| Formula | Space group | System | Method | Remark | Result |
|---|---|---|---|---|---|
| Li3BS3 | Pnma | Mg at the Li position, 4c site (0.0, 0.25, 0.05) | r2SCAN with HSE06 band edges | further charges may be stable | unpaired electron count at charge +1 0.00; unpaired electron count at charge 0 1 |
| Pb2O3 | P21/c | C at the O position, on the 4e position, fractional coordinates 0.06, 0.07, 0.36 | r2SCAN with HSE06 band edges | further charges may be stable | unpaired electron count at charge +4 0.00; unpaired electron count at charge +3 1; unpaired electron count at charge +2 0.00; unpaired electron count at charge 0 0.00; unpaired electron count at charge -1 1; unpaired electron count at charge -2 0.00 |
| calcio-olivine (Ca2SiO4) | - | O interstitial | r2SCAN with HSE06 band edges | - | unpaired electron count at charge +1 1; unpaired electron count at charge 0 0.00; unpaired electron count at charge -1 1; unpaired electron count at charge -2 0.00 |
| ordered AlSb0.125As0.875 | F-43m | O at the Sb position | r2SCAN with HSE06 band edges | - | unpaired electron count at charge +1 0.00; unpaired electron count at charge 0 1; unpaired electron count at charge -1 0.00 |
| As2Se3 | P-1 | Se on the As site, Wyckoff 2i, at 0.39 0.69 0.67 in direct coordinates | r2SCAN+rVV10 with HSE06 band edges | - | unpaired electron count at charge +1 0.00; unpaired electron count at charge 0 1; unpaired electron count at charge -1 0.00 |
| CaZnOS | P63mc | O vacancy | r2SCAN with HSE06 band edges | further charges may be stable | unpaired electron count at charge +2 0.00; unpaired electron count at charge +1 1; unpaired electron count at charge 0 0.00 |
| TiGeO4 | P21/c | N at the O position, on the 4e position, fractional coordinates 0.35, 0.7, 0.66 | r2SCAN with HSE06 band edges | - | unpaired electron count at charge +1 0.00; unpaired electron count at charge 0 1; unpaired electron count at charge -1 0.00 |
| Mg3SeS2 | Immm | N at the Se position | r2SCAN with HSE06 band edges | further charges may be stable | unpaired electron count at charge 0 1; unpaired electron count at charge -1 0.00 |
| YZnAsO | P4/nmm | vacant O site | r2SCAN with HSE06 band edges | further charges may be stable | unpaired electron count at charge +2 0.00; unpaired electron count at charge +1 1; unpaired electron count at charge 0 0.00 |
| NaBaP3O9 | P212121 | N at the O position, at (0.08, 0.4, 0.78), Wyckoff 4a | r2SCAN with HSE06 band edges | - | unpaired electron count at charge 0 1; unpaired electron count at charge -1 0.00 |
| Ba4AgAuO6 | Cmcm | Sr at the Ag position | r2SCAN with HSE06 band edges | - | unpaired electron count at charge +1 0.00; unpaired electron count at charge 0 1; unpaired electron count at charge -1 0.00 |
| Sn3O4 | P21/c | C at the O position, on the 4e position, fractional coordinates 0.23, 0.68, 0.5 | r2SCAN+rVV10 with HSE06 band edges | - | unpaired electron count at charge +4 0.00; unpaired electron count at charge +2 0.00; unpaired electron count at charge +1 1; unpaired electron count at charge 0 0.00; unpaired electron count at charge -1 1; unpaired electron count at charge -2 0.00 |